We ran r2SCAN+rVV10 on ScRhCl6 (C2) and found that its valence band DOS mass is 7.2 m_0, its NV (300 K) is 4.9e+20 cm⁻³ and its energy spacing of the two uppermost valence bands is 0.10 eV. We ran PET-MAD-S 1.6 (machine-learned potential) on CdGaF6 (R-3) and found that its volume is 13.1 Å3/atom. We ran hybrid DFT (HSE06) on TiPtCu4 (F-43m) (under +1.5% shear between [110] and [001]) and found that its computed band gap is 0.00 eV. We ran r2SCAN+U on Li2V6O13 (C2/m) and found that its E_f is -2.43 eV/atom.